Computed values

* monoclinic bismuth tetroxide (BiO2) (C2/c), missing oxygen atom (v_O), Wyckoff position 8f (0.09, 0.08, 0.98): r²SCAN with HSE06 band edges (remark: further charges may be stable) spectral width of the emission at T = 300 K (h⁺ capture, initial q = 0) 0.45 eV
* zircon-type erbium orthophosphate, zirconium substituting for erbium (Zr_Er): r²SCAN with HSE06 band edges spectral width of the emission at T = 300 K (h⁺ capture, initial q = 0) 0.71 eV
* trigonal Sr3Ga3SbSi2O14 (P321), aluminum substituting for silicon (Al_Si): r²SCAN with HSE06 band edges luminescence band width at 300 K for capture of an electron by the defect with charge 0 0.72 eV
* orthorhombic silicon(IV) sulfide, chlorine substituting for sulfur (Cl_S): r²SCAN+rVV10 with HSE06 band edges spectral width of the emission at T = 300 K (h⁺ capture, initial q = 0) 0.64 eV
* Ba2OSe (Pmn21), O vacancy: r²SCAN+rVV10 with HSE06 band edges (remark: further charges may be stable) luminescence band width at 300 K for capture of an electron by the defect with charge +2 0.40 eV
* rhombohedral ordered Ga0.25Al1.75O3 (R-3), magnesium substituting for aluminum (Mg_Al), Wyckoff position 18f (0.0, 0.5, 0.15): HSE06 (remark: further charges may be stable) luminescence band width at 300 K for capture of an electron by the defect with charge 0 0.81 eV
* monoclinic calcium pyrotantalate (Ca2Ta2O7) (C2/m), native calcium interstitial (Ca_i): r²SCAN with HSE06 band edges (remark: further charges may be stable) spectral width of the emission at T = 300 K (h⁺ capture, initial q = +1) 0.60 eV
* triclinic Nb2MoO8 (P1), molybdenum-on-niobium antisite defect (Mo_Nb), on the 1a site, fractional coordinates 0, 0, 0: r²SCAN with HSE06 band edges (remark: further charges may be stable) spectral width of the emission at T = 300 K (h⁺ capture, initial q = 0) 0.65 eV
* Ca2SiS4 (Pnma), S on Si's site: r²SCAN with HSE06 band edges spectral width of the emission at T = 300 K (h⁺ capture, initial q = -1) 0.58 eV
* triclinic ordered Hf0.75Ti0.25O2 (P-1), niobium substituting for titanium (Nb_Ti): HSE06 (remark: further charges may be stable) spectral width of the emission at T = 300 K (h⁺ capture, initial q = 0) 0.66 eV
* delta-germanium(IV) sulfide, aluminum substituting for germanium (Al_Ge): r²SCAN+rVV10 with HSE06 band edges (remark: further charges may be stable) luminescence band width at 300 K for capture of an electron by the defect with charge 0 0.52 eV
* 3C-carborundum (F-43m), yttrium substituting for silicon (Y_Si): HSE06 luminescence band width at 300 K for capture of an electron by the defect with charge 0 0.51 eV